Calculated properties

formula, symmetry, theory, result
orthorhombic PaSbO4, Pna2_1, DFT-r2SCAN, unit cell volume 398.9 Å³; number of atoms in the cell 24
monoclinic K4CuCl5, P2/c, DFT-r2SCAN, unit cell volume (Z = 2) 609.4 Å³; volume per atom 30.47 Å³
tetragonal Ta4RhSi, I422, DFT (LDA), unit cell volume (12 atoms) 191.6 Å³
orthorhombic La2GdGaO6, Cmc2_1, DFT-r2SCAN, unit cell volume 606.4 Å³; number of atoms in the cell 40
Sc2InAl3N6, P-3m1, GAM, unit cell volume 123.5 Å³; number of atoms in the cell 12
Pd8InSb2, Cm, DFT-r2SCAN, unit cell volume 373.1 Å³; number of formula units Z 2
Dy2Tm3Pd2Tl, I-42m, DFT-r2SCAN, unit cell volume (32 atoms) 799.4 Å³
cubic PdCu4As, F-43m, WC, unit cell volume 314.9 Å³; number of formula units Z 4